Computed values

According to G0W0@r²SCAN, β-potassium silyl has a theoretical band gap by G0W0 of 4.37 eV, a width of the top group of valence bands by G0W0 of 1.80 eV, a theoretical excess of G0W0's gap over the width of the top valence bands of 2.57 eV, a depth of the outer core band under the valence top by G0W0 of 15.52 eV, an empty range above the outer core band of 6.24 eV and a theoretical excess of G0W0's gap over the outer core band's depth of -11.15 eV.